Formula  Space group  Functional  Result
SiO2  Ama2, no. 40  an optimally tuned hybrid (PBE-based)  computed lowest direct band gap minus fundamental band gap from the optimally tuned hybrid 0.00 eV; tuned fraction of short-range exact exchange 40.0 %; ⟨r²⟩ − ⟨r⟩² of the Wannier function used for tuning 1.23 Å²
Ag3TaTe4  P-43m  an optimally tuned hybrid (PBE-based, with a spin-orbit correction)  computed lowest direct band gap minus fundamental band gap from the optimally tuned hybrid 0.49 eV
ZnBe2Se3  Cc  an optimally tuned hybrid (PBE-based, with a spin-orbit correction)  computed lowest direct band gap minus fundamental band gap from the optimally tuned hybrid 0.44 eV
MgHfO3  R3c  an optimally tuned hybrid (PBE-based, with a spin-orbit correction)  computed lowest direct band gap minus fundamental band gap from the optimally tuned hybrid 0.00 eV
ZnAl2GeN4  I-42m  an optimally tuned hybrid (PBE-based, with a spin-orbit correction)  computed lowest direct band gap minus fundamental band gap from the optimally tuned hybrid 0.00 eV
RbCuO  I4/mmm, no. 139  an optimally tuned hybrid (PBE-based, with a spin-orbit correction)  computed lowest direct band gap minus fundamental band gap from the optimally tuned hybrid 0.00 eV
Ba3In2O6  I4/mmm, no. 139  an optimally tuned hybrid (PBE-based, with a spin-orbit correction)  computed lowest direct band gap minus fundamental band gap from the optimally tuned hybrid 0.70 eV
CdAs2  I4122, no. 98  an optimally tuned hybrid (PBE-based, with a spin-orbit correction)  computed lowest direct band gap minus fundamental band gap from the optimally tuned hybrid 0.56 eV